{"compound": "tetragonal CaAg8Ga4", "space_group": "I4/mmm", "method": "DFT-r2SCAN", "formation energy [eV/atom]": -0.13}
{"compound": "hexagonal Mo2Co3Ir3", "space_group": "P-6m2", "method": "DFT-r2SCAN", "formation energy [eV/atom]": -0.15}
{"compound": "C13H15ClO7", "space_group": "P1", "method": "r²SCAN+rVV10", "formation energy [eV/atom]": -0.46}
{"compound": "hexagonal TiNiAl", "space_group": "P-62m", "method": "DFT-r2SCAN", "formation energy [eV/atom]": -0.58}
{"compound": "rhombohedral AuScS2", "space_group": "R3m", "method": "DFT-r2SCAN", "formation energy [eV/atom]": -1.25}
{"compound": "tetragonal Hf3TaPd2", "space_group": "P4mm", "method": "mBEEF", "formation energy [eV/atom]": -0.46}
{"compound": "tetragonal BaPd2As2", "space_group": "P4/nmm", "method": "DFT-r2SCAN", "formation energy [eV/atom]": -0.84}
{"compound": "orthorhombic Y3Au4Ga4", "space_group": "Immm", "method": "DFT-r2SCAN", "formation energy [eV/atom]": -0.77}
{"compound": "tetragonal Sr4CaAu5", "space_group": "P4/mmm", "method": "DFT-r2SCAN", "formation energy [eV/atom]": -0.77}
{"compound": "rhombohedral Ba2Mg3Ag", "space_group": "R-3m", "method": "DFT-r2SCAN", "formation energy [eV/atom]": -0.09}
{"compound": "tetragonal Hf3Rh2Pd", "space_group": "P4/mmm", "method": "DFT-r2SCAN", "formation energy [eV/atom]": -0.79}
{"compound": "monoclinic Hf2PtNi", "space_group": "P2_1/m", "method": "DFT-r2SCAN", "formation energy [eV/atom]": -0.88}
{"compound": "orthorhombic CsKTlGaPb2", "space_group": "Pmm2", "system": "superlattice with 1/1 periodicity", "method": "AM05", "remark": "doubtful: it includes the strain energy of another functional's geometry", "formation energy [eV/atom]": -0.16}
{"compound": "monoclinic CaSn(PO4)2", "space_group": "C2/m", "method": "DFT-r2SCAN", "formation energy [eV/atom]": -2.55}
{"compound": "monoclinic Zr6B3N2", "space_group": "C2/m", "method": "BEEF-vdW", "remark": "doubtful: it includes the strain energy of another functional's geometry", "formation energy [eV/atom]": -0.94}
{"compound": "U3O8", "space_group": "Cmmm", "method": "r²SCAN+U", "formation energy [eV/atom]": -3.37, "expt.": "U3O8 (orthorhombic, Amm2): formation enthalpy = -3574.8 kJ/mol (298 K)"}
{"compound": "In2AlP2As", "space_group": "P3m1", "method": "PET-OMat-S (machine-learned potential)", "formation energy [eV/atom]": -0.32}
{"compound": "monoclinic ZrWTeO8", "space_group": "P2", "method": "DFT-r2SCAN", "formation energy [eV/atom]": -2.09}
{"compound": "monoclinic Mg3ZnSeSTe2", "space_group": "Pm", "system": "superlattice with 2/2 periodicity", "method": "DFT-HSE06", "formation energy [eV/atom]": -1.10}
{"compound": "Cu2CrSbTe4", "space_group": "R-3m", "system": "2 + 2 superlattice", "method": "DFT-r2SCAN", "formation energy [eV/atom]": 0.00}
{"compound": "LuPtB3", "space_group": "Cmcm", "method": "DFT-r2SCAN", "formation energy [eV/atom]": -0.55}
{"compound": "MgZn3Po4", "space_group": "P-43m", "method": "DFT-r2SCAN", "formation energy [eV/atom]": -0.41}
{"compound": "tetragonal LaHgSi", "space_group": "I4_1md", "method": "rMS-RPBEl", "formation energy [eV/atom]": -0.59}
{"compound": "monoclinic MgAgInTe3", "space_group": "Cm", "method": "vdW-DF", "formation energy [eV/atom]": -0.48}